PBEsol predicts that NbPt (Amm2) (under uniaxial strain of +1% in the [001] direction) has a lowest optical phonon at the zone centre (negative if imaginary) of 67.92 cm⁻¹.
r2SCAN gives MgNi6Si6 (P6/mmm) a width of hyperbolic range of 0.00 eV and a mean interband ε2 from 800 to 2500 nm of 33.
r2SCAN+rVV10 gives Fr3PaTe8 (I-42m) an energy above hull of 3 meV/atom, a density of 5.87 g/cm³ and a formation energy with spin-orbit coupling of -0.851 eV/atom.
r2SCAN+rVV10 predicts that Si–B–C glass (62 at.% Si, 30 at.% B and 8 at.% C, ρ = 2.505 g/cm³) (remark: a learned potential made the glass; this method failed its lab check; its conductivities tend to be low) has a Allen-Feldman thermal conductivity (600 K) of 0.877 W/(m K).